Calculations on the Sc-Ti compound ScTi5 (space group P-62m) (at the lattice parameters of ScHf5) with M06-SX yield a D(E) averaged from about 0.2 eV below to about 0.2 eV above EF of 0.458 states/eV per atom.

Calculations on InP (space group P-6m2) with r²SCAN yield a D(E) averaged from about 0.2 eV below to about 0.2 eV above EF of 0.455 states/eV per atom, a mean Fermi velocity ⟨vF⟩ of 8.620 10⁵ m/s and a ΔE relative to the ZB phase of 481.6 meV per atom.

With AM05, we obtain for La2FeScSe6 (lanthanum iron scandium selenide) (space group Fm-3m) a D(E) averaged from about 0.2 eV below to about 0.2 eV above EF of 0.546 states/eV per atom, a spin polarization near the Fermi level of -84.63 % and a maximum local spin moment of 0.877 μB.

Calculations on Ti2MnPd2CoAl2 (space group P-4m2) with PBEsol+SOC yield a D(E) averaged from about 0.2 eV below to about 0.2 eV above EF of 0.618 states/eV per atom and a maximum absolute local orbital moment of 0.007 μB.

With GGA-PBEsol, we obtain for Sn2C7Si (space group Cm) a D(E) averaged from about 0.2 eV below to about 0.2 eV above EF of 0.058 states/eV per atom.

Calculations on InRhPdZn (space group F-43m) (on the lattice of CdRhPdZn) with HSE yield a D(E) averaged from about 0.2 eV below to about 0.2 eV above EF of 0.374 states/eV per atom and a mean Fermi velocity ⟨vF⟩ of 6.562 10⁵ m/s.

Calculations on the Ti-Pd-Co-Ga compound TiPdCoGa (space group F-43m) with HSE12s yield a D(E) averaged from about 0.2 eV below to about 0.2 eV above EF of 0.231 states/eV per atom, a spin polarization near the Fermi level of 51.36 % and a maximum local spin moment of 1.987 μB.

Calculations on WInO4 (tungsten indium oxide) (space group Cmmm) ((001)-plane biaxial strain: +1%) with DFT-LDA yield a D(E) averaged from about 0.2 eV below to about 0.2 eV above EF of 0.229 states/eV per atom, an E_strain of 2.156 meV per atom and a mean in-plane normal stress in the tension-positive convention of 3.170 GPa.

Calculations on Al2NP (space group P-4m2) (-2.4% uniaxial strain along [100], other dimensions held) with HSE (remark: doubtful: the average over energy may be far from the value at the Fermi level itself, and can even change the other way) yield a D(E) averaged from about 0.2 eV below to about 0.2 eV above EF of 0.054 states/eV per atom.

With GGA-PBEsol, we obtain for the Ti-Mo compound Ti4Mo3 (space group C2/m) ((100)-plane biaxial strain: -3%) a D(E) averaged from about 0.2 eV below to about 0.2 eV above EF of 1.172 states/eV per atom, an E_strain of 18.43 meV per atom and a mean in-plane normal stress in the tension-positive convention of -6.114 GPa.

With DFT-LDA, we obtain for the Rh-Pt-Cu-Al compound Rh2PtCuAl4 (space group R-3m) a D(E) averaged from about 0.2 eV below to about 0.2 eV above EF of 0.269 states/eV per atom.

Calculations on a (101) slab of Zr-Al-Pb compound Zr5AlPb2 (space group I4/mcm) (d_slab = 7.4 Å) with r2SCAN+rVV10 yield a D(E) averaged from about 0.2 eV below to about 0.2 eV above EF of 0.963 states/eV per atom.

With r²SCAN, we obtain for PrTiGe (praseodymium titanium germanide) (space group P4/nmm) ((100) biaxial strain, ε∥ = +2.4%, ε⊥ = 0) (remark: doubtful) a D(E) averaged from about 0.2 eV below to about 0.2 eV above EF of 1.173 states/eV per atom and a spin polarization near the Fermi level of 26.77 %.

With r²SCAN, we obtain for the Cr-Ga compound CrGa2 (space group P6/mmm) a D(E) averaged from about 0.2 eV below to about 0.2 eV above EF of 0.451 states/eV per atom, a mean Fermi velocity ⟨vF⟩ of 5.888 10⁵ m/s, a spin polarization near the Fermi level of 14.98 % and a maximum local spin moment of 3.544 μB.

Calculations on Cu3Pd3In2SnSb (space group Pm) ((001)-plane biaxial strain: +1%) with BEEF-vdW yield a D(E) averaged from about 0.2 eV below to about 0.2 eV above EF of 0.292 states/eV per atom.

Calculations on Na2LiVH6 (sodium lithium vanadium hydride) (space group Fm-3m) with r²SCAN yield a D(E) averaged from about 0.2 eV below to about 0.2 eV above EF of 0.685 states/eV per atom, a spin polarization near the Fermi level of 100 % and a maximum local spin moment of 1.702 μB.

With HISS, we obtain for CaPtP (calcium platinum phosphide) (space group P-6m2) a D(E) averaged from about 0.2 eV below to about 0.2 eV above EF of 0.296 states/eV per atom and a mean Fermi velocity ⟨vF⟩ of 9.181 10⁵ m/s.

Calculations on Fe4Pd3Ni (space group I4/mmm) (+1.6% biaxial strain in the (001) plane) with MGGAC yield a D(E) averaged from about 0.2 eV below to about 0.2 eV above EF of 0.621 states/eV per atom, a spin polarization near the Fermi level of -58.74 % and a maximum local spin moment of 3.175 μB.

With mBEEF, we obtain for TaWS3Te (space group Cm) a D(E) averaged from about 0.2 eV below to about 0.2 eV above EF of 0.491 states/eV per atom.

Calculations on the Y-Hf-Al compound YHf2Al4 (space group I4/mmm) ((001)-plane biaxial strain: -1.6%) with vdW-DF-C09 yield a D(E) averaged from about 0.2 eV below to about 0.2 eV above EF of 0.783 states/eV per atom.

With v2-sregTM, we obtain for Ti5Si (space group R32) (at 2.5 GPa) a D(E) averaged from about 0.2 eV below to about 0.2 eV above EF of 0.878 states/eV per atom.

Calculations on the Y-Ag-Ga compound YAg2Ga2 (space group I4/mmm) with revTPSS yield a D(E) averaged from about 0.2 eV below to about 0.2 eV above EF of 0.530 states/eV per atom.

Calculations on the W-Ru-Ni-Al compound WRu2Ni3Al4 (space group P4mm) (ε_[110] = +3%, uniaxial) with GGA-PBEsol yield a D(E) averaged from about 0.2 eV below to about 0.2 eV above EF of 0.633 states/eV per atom and a uniaxial tensile stress (negative in compression) of 7.277 GPa.

Calculations on BaMnAs (barium manganese arsenide) (space group P4/nmm) (at the lattice parameters of BaMnP) with GGA-PBEsol yield a D(E) averaged from about 0.2 eV below to about 0.2 eV above EF of 0.631 states/eV per atom, a spin polarization near the Fermi level of -21.60 % and a maximum local spin moment of 1.875 μB.

With HSE, we obtain for the Ta-Zn compound Ta2Zn (space group Fmmm) a D(E) averaged from about 0.2 eV below to about 0.2 eV above EF of 0.459 states/eV per atom and a mean Fermi velocity ⟨vF⟩ of 6.286 10⁵ m/s.

With optPBE-vdW, we obtain for the Nb-W compound NbW (space group Fd-3m) a D(E) averaged from about 0.2 eV below to about 0.2 eV above EF of 0.656 states/eV per atom and a mean Fermi velocity ⟨vF⟩ of 7.314 10⁵ m/s.

With AM05, we obtain for CrB-type WB a D(E) averaged from about 0.2 eV below to about 0.2 eV above EF of 0.403 states/eV per atom and a mean Fermi velocity ⟨vF⟩ of 6.517 10⁵ m/s.

With SOGGA, we obtain for the (110) surface of MgHfZn2 (space group Fm-3m) (9.1 Å film) (remark: doubtful) a D(E) averaged from about 0.2 eV below to about 0.2 eV above EF of 0.618 states/eV per atom.

Calculations on Ca2PtAuP2 (calcium platinum gold phosphide) (space group P-6m2) ((001)-plane biaxial strain: +3%) with PBEsol+SOC yield a D(E) averaged from about 0.2 eV below to about 0.2 eV above EF of 0.283 states/eV per atom.

Calculations on the V-Fe-Ni compound VFe2Ni (space group R-3m) with r²SCAN (remark: doubtful) yield a D(E) averaged from about 0.2 eV below to about 0.2 eV above EF of 0.962 states/eV per atom, a mean Fermi velocity ⟨vF⟩ of 2.828 10⁵ m/s, a spin polarization near the Fermi level of -42.68 % and a maximum local spin moment of 2.817 μB.

Calculations on ZrMoS3Te (space group P3m1) with GGA-PBEsol yield a D(E) averaged from about 0.2 eV below to about 0.2 eV above EF of 0.729 states/eV per atom and a maximum local spin moment of 0.000 μB.

Calculations on the Pt-Au compound PtAu (space group Pmmn) with HSE yield a D(E) averaged from about 0.2 eV below to about 0.2 eV above EF of 0.627 states/eV per atom and a mean Fermi velocity ⟨vF⟩ of 5.291 10⁵ m/s.